When Sc2Mn3Zn3Cd [Cm, #8] is calculated with r2SCAN+rVV10, the cell volume V (Z = 2) is 266.2 Å³.
When Pb2HgSTeSe [Cm, #8] is calculated with DFT (r2SCAN), the cell volume V (Z = 4) is 696.2 Å³.
When AuTe2S [Cm, #8] is calculated with rVV10, the cell volume V is 219.8 Å³ and the number of atoms in the cell is 8.
We ran hybrid DFT (HSE06) on Ru2NiGa [P4/mmm, #123] and found that its cell volume V is 50.51 Å³, its number of atoms in the cell is 4 and its volume per atom is 12.63 Å³.
We ran WC on YRuIn5 [P4/mmm, #123] and found that its cell volume V is 156.3 Å³ and its number of atoms in the cell is 7.
We ran EAM (force field) on TiAu4 [I4/m, #87] and found that its cell volume V is 174.1 Å³ and its number of formula units Z is 2.
When CuGaSn [I4mm] is calculated with PET-OMat-S (machine-learned potential), the cell volume V (Z = 2) is 113.4 Å³ and the volume per atom is 18.90 Å³.
When CuScAl4O8 [R3m, #160] is calculated with AM05, the cell volume V (hexagonal axes) is 411.3 Å³ and the number of formula units Z is 3.
We ran HSE06+D3 on xenon [Fm-3m, #225] and found that its cell volume V (4 atoms) is 289.5 Å³.
When Au3Zn [Pm-3m] is calculated with DFT (PBEsol), the cell volume V (Z = 1) is 65.04 Å³.
When GaAl6PAs6 [Imm2, #44] is calculated with DFT (PBE), the cell volume V is 648.8 Å³ and the number of formula units Z is 2.
We ran SevenNet-l3i5 (machine-learned potential) on ZrTiPd2Cu2Al2 [P-4m2, #115] and found that its cell volume V (8 atoms) is 122.6 Å³ and its volume per atom is 15.33 Å³.